Computed values

Ni6LaAs4 (space group P-6m2) by DFT-r2SCAN → states at the Fermi level per eV per atom of its element (La 5d) 0.28, states at the Fermi level per eV per atom of its element (La 4f) 0.082, states at the Fermi level per eV per atom of its element (Ni 3d) 0.51, states at the Fermi level per eV per atom of its element (As 4s) 0.053, states at the Fermi level per eV per atom of its element (As 4p) 0.29
ZnHf2 (space group I4/mcm) by DFT-r2SCAN → states at the Fermi level per eV per atom of its element (Hf 5d) 0.85, states at the Fermi level per eV per atom of its element (Zn 3d) 0.014
TiSc3As4 (space group Cmmm) by DFT-r2SCAN → states at the Fermi level per eV per atom of its element (Sc 3d) 0.27, states at the Fermi level per eV per atom of its element (Ti 3d) 1.26, states at the Fermi level per eV per atom of its element (As 4s) 0.003, states at the Fermi level per eV per atom of its element (As 4p) 0.088
Al8V (space group I4/mmm) by DFT-r2SCAN → states at the Fermi level per eV per atom of its element (V 3d) 1.27, states at the Fermi level per eV per atom of its element (Al 3p) 0.25
Sc2Ni2Zn (space group C2/c) by DFT-r2SCAN → states at the Fermi level per eV per atom of its element (Sc 3d) 0.81, states at the Fermi level per eV per atom of its element (Ni 3d) 0.36, states at the Fermi level per eV per atom of its element (Zn 3d) 0.012
Zn9Ti2Sc (space group R-3m) by DFT-r2SCAN → states at the Fermi level per eV per atom of its element (Sc 3d) 0.72, states at the Fermi level per eV per atom of its element (Ti 3d) 0.83, states at the Fermi level per eV per atom of its element (Zn 3d) 0.008
Pd2MnSc (space group P4/mmm) by DFT-r2SCAN → states at the Fermi level per eV per atom of its element (Sc 3d) 0.49, states at the Fermi level per eV per atom of its element (Mn 3d) 0.37, states at the Fermi level per eV per atom of its element (Pd 4d) 0.22
CaLaBr4 (space group C2/c) by r2SCAN+rVV10 → states at the Fermi level per eV per atom of its element (Ca 3d) 0.039, states at the Fermi level per eV per atom of its element (La 5d) 0.39, states at the Fermi level per eV per atom of its element (La 4f) 0.26, states at the Fermi level per eV per atom of its element (Br 4p) 0.005
FeTa (space group Pm-3m) by DFT-r2SCAN → states at the Fermi level per eV per atom of its element (Ta 5d) 0.57, states at the Fermi level per eV per atom of its element (Fe 3d) 0.44
Sr2NiCuAl4 (space group Amm2) by DFT-r2SCAN → states at the Fermi level per eV per atom of its element (Sr 4d) 0.53, states at the Fermi level per eV per atom of its element (Ni 3d) 0.37, states at the Fermi level per eV per atom of its element (Cu 3d) 0.076, states at the Fermi level per eV per atom of its element (Al 3p) 0.41
SnZn3Ti4 (space group Pmma) by DFT-r2SCAN → states at the Fermi level per eV per atom of its element (Ti 3d) 0.74, states at the Fermi level per eV per atom of its element (Zn 3d) 0.012, states at the Fermi level per eV per atom of its element (Sn 5s) 0.005, states at the Fermi level per eV per atom of its element (Sn 5p) 0.099
NbFeS5 (space group P21/m) by r2SCAN+rVV10 → states at the Fermi level per eV per atom of its element (Fe 3d) 0.21, states at the Fermi level per eV per atom of its element (Nb 4d) 0.50, states at the Fermi level per eV per atom of its element (S 3p) 0.14
Al7Ta8 (space group P42/mnm) by DFT-r2SCAN → states at the Fermi level per eV per atom of its element (Ta 5d) 0.77, states at the Fermi level per eV per atom of its element (Al 3p) 0.21
InY2 (space group Pnma) by DFT-r2SCAN → states at the Fermi level per eV per atom of its element (Y 4d) 0.88, states at the Fermi level per eV per atom of its element (In 5s) 0.015, states at the Fermi level per eV per atom of its element (In 5p) 0.28
ZnCu3Y (space group I4mm) by DFT-r2SCAN → states at the Fermi level per eV per atom of its element (Y 4d) 0.97, states at the Fermi level per eV per atom of its element (Cu 3d) 0.11, states at the Fermi level per eV per atom of its element (Zn 3d) 0.011
AgNiSr2P2 (space group P-6m2) by DFT-r2SCAN → states at the Fermi level per eV per atom of its element (Sr 4d) 0.12, states at the Fermi level per eV per atom of its element (Ni 3d) 0.99, states at the Fermi level per eV per atom of its element (Ag 4d) 0.066, states at the Fermi level per eV per atom of its element (P 3p) 0.31
ZnCu2Sr (space group R3m) by DFT-r2SCAN → states at the Fermi level per eV per atom of its element (Sr 4d) 0.56, states at the Fermi level per eV per atom of its element (Cu 3d) 0.083, states at the Fermi level per eV per atom of its element (Zn 3d) 0.008
Zn12Dy (space group I4/mmm) by DFT-r2SCAN → states at the Fermi level per eV per atom of its element (Dy 5d) 0.51, states at the Fermi level per eV per atom of its element (Zn 3d) 0.005
LaCo3Si7 (space group R-3c) by DFT-r2SCAN → states at the Fermi level per eV per atom of its element (La 5d) 0.083, states at the Fermi level per eV per atom of its element (La 4f) 0.037, states at the Fermi level per eV per atom of its element (Co 3d) 0.28, states at the Fermi level per eV per atom of its element (Si 3p) 0.090
CuCoZr2 (space group Amm2) by DFT-r2SCAN → states at the Fermi level per eV per atom of its element (Zr 4d) 0.73, states at the Fermi level per eV per atom of its element (Co 3d) 0.32, states at the Fermi level per eV per atom of its element (Cu 3d) 0.093
CuNiNb (space group P6/mmm) by DFT-r2SCAN → states at the Fermi level per eV per atom of its element (Nb 4d) 1.13, states at the Fermi level per eV per atom of its element (Ni 3d) 0.69, states at the Fermi level per eV per atom of its element (Cu 3d) 0.15
BiRh8Y3 (space group R3m) by DFT-r2SCAN → states at the Fermi level per eV per atom of its element (Y 4d) 0.20, states at the Fermi level per eV per atom of its element (Rh 4d) 0.56, states at the Fermi level per eV per atom of its element (Bi 6s) 0.032, states at the Fermi level per eV per atom of its element (Bi 6p) 0.21
RuCrAs (space group Pnma) by DFT-r2SCAN → states at the Fermi level per eV per atom of its element (Cr 3d) 0.035, states at the Fermi level per eV per atom of its element (Ru 4d) 0.044, states at the Fermi level per eV per atom of its element (As 4s) 0.003, states at the Fermi level per eV per atom of its element (As 4p) 0.011
IrNb2B2 (space group P4/mbm) by DFT-r2SCAN → states at the Fermi level per eV per atom of its element (Nb 4d) 1.14, states at the Fermi level per eV per atom of its element (Ir 5d) 0.70, states at the Fermi level per eV per atom of its element (B 2p) 0.10
PdRh4 (space group Immm) by DFT-r2SCAN → states at the Fermi level per eV per atom of its element (Rh 4d) 1.41, states at the Fermi level per eV per atom of its element (Pd 4d) 0.99
Ag2Ca3Ge4 (space group C2/m) by DFT-r2SCAN → states at the Fermi level per eV per atom of its element (Ca 3d) 0.33, states at the Fermi level per eV per atom of its element (Ag 4d) 0.083, states at the Fermi level per eV per atom of its element (Ge 4s) 0.028, states at the Fermi level per eV per atom of its element (Ge 4p) 0.48
Sn7Au2Sr3 (space group P2/m) by DFT-r2SCAN → states at the Fermi level per eV per atom of its element (Sr 4d) 0.27, states at the Fermi level per eV per atom of its element (Au 5d) 0.079, states at the Fermi level per eV per atom of its element (Sn 5s) 0.059, states at the Fermi level per eV per atom of its element (Sn 5p) 0.32
CaYAuIn (space group P4mm) by DFT-r2SCAN → states at the Fermi level per eV per atom of its element (Ca 3d) 0.33, states at the Fermi level per eV per atom of its element (Y 4d) 0.78, states at the Fermi level per eV per atom of its element (Au 5d) 0.078, states at the Fermi level per eV per atom of its element (In 5s) 0.054, states at the Fermi level per eV per atom of its element (In 5p) 0.52
RhRuTa2 (space group I4/mmm) by DFT-r2SCAN → states at the Fermi level per eV per atom of its element (Ta 5d) 1.19, states at the Fermi level per eV per atom of its element (Ru 4d) 0.57, states at the Fermi level per eV per atom of its element (Rh 4d) 0.73
MoW5V2 (space group Pbam) by DFT-r2SCAN → states at the Fermi level per eV per atom of its element (V 3d) 0.42, states at the Fermi level per eV per atom of its element (W 5d) 0.25, states at the Fermi level per eV per atom of its element (Mo 4d) 0.29
Fe2ZrLaGe2C (space group Cm) by DFT-r2SCAN → states at the Fermi level per eV per atom of its element (La 5d) 0.46, states at the Fermi level per eV per atom of its element (La 4f) 0.051, states at the Fermi level per eV per atom of its element (Zr 4d) 0.66, states at the Fermi level per eV per atom of its element (Fe 3d) 0.51, states at the Fermi level per eV per atom of its element (Ge 4s) 0.011, states at the Fermi level per eV per atom of its element (Ge 4p) 0.14
Fe4AgAl5 (space group P4/mmm) by DFT-r2SCAN → states at the Fermi level per eV per atom of its element (Fe 3d) 0.72, states at the Fermi level per eV per atom of its element (Ag 4d) 0.041, states at the Fermi level per eV per atom of its element (Al 3p) 0.14